First-principles data

[TASK] monoclinic MnCa2S3 (space group C2/m): largest atomic spin magnetic moment = 4.548 Bohr magnetons
[HSE06] K3NiO2 (space group P42/mnm): largest atomic spin magnetic moment = 0.933 Bohr magnetons
[HSE06] CaCuO2 (space group Pmmn): largest atomic spin magnetic moment = 0.711 Bohr magnetons; vs observed: CaCuO2 (P4/mmm): ordered moment 0.51 μB (for Cu)
[B3LYP] monoclinic Sn2MnO2Cl2 (space group C2/m), 120° magnetic spiral: largest atomic spin magnetic moment = 4.505 Bohr magnetons, relative total energy (ferromagnetic start = 0) = -10.70 meV per Mn atom
[r²SCAN] HCoOCl (space group P63mc), (11-20) surface, 6.6 Å film: largest atomic spin magnetic moment = 2.578 Bohr magnetons
[PBEsol] orthorhombic Au2Ce2O2TeS (space group Imma): largest atomic spin magnetic moment = 0.398 Bohr magnetons
[PBEsol+SOC] orthorhombic Pt2CuPbO6 (space group Cmmm): largest atomic spin magnetic moment = 0.253 Bohr magnetons, maximum absolute local orbital moment = 0.030 Bohr magnetons
[HISS] InCrFCl2 (space group P4/mmm), spins parallel: largest atomic spin magnetic moment = 3.119 Bohr magnetons
[B1WC] trigonal MnScCsI6 (space group P312), (0001) in-plane biaxial strain of -1.5%: largest atomic spin magnetic moment = 4.453 Bohr magnetons
[HSE12s] 1T-VTe2 (space group P-3m1), under +6.75% shear between [1-100] and [11-20]: largest atomic spin magnetic moment = 1.985 Bohr magnetons
[r²SCAN] cubic FeF3 (space group Pm-3m), FM configuration: largest atomic spin magnetic moment = 4.085 Bohr magnetons; vs observed: FeF3 (pyrochlore, Fd-3m): ordered moment 3.32 μB (for Fe, neutron diffraction)
[PBEsol+U] orthorhombic Ni2Rb3CsO4 (space group Amm2): largest atomic spin magnetic moment = 1.455 Bohr magnetons
[BEEF-vdW] triclinic Ca3Na6Ge3SeBr17 (space group P1): largest atomic spin magnetic moment = 0.220 Bohr magnetons
[vdW-DF-cx] rhombohedral CrKTe2 (space group R-3m): largest atomic spin magnetic moment = 3.205 Bohr magnetons
[rMGGAC] Ba2IrNiO6 (space group Fm-3m): largest atomic spin magnetic moment = 1.788 Bohr magnetons
[r²SCAN] Rb2MnH4 (space group I4/mmm) (remark: not the ground state; doubtful: it relaxed to a cell whose proportions differ from the given one's by over 8%): largest atomic spin magnetic moment = 4.443 Bohr magnetons